1. Ba2YTaO6 [Fm-3m]: DFT-r2SCAN highest ν_NQR(O) 0.165 MHz
2. cubic Ba₂ZrIrO₆ [Fm-3m, cubic]: DFT-r2SCAN highest ν_NQR(O) 1.40 MHz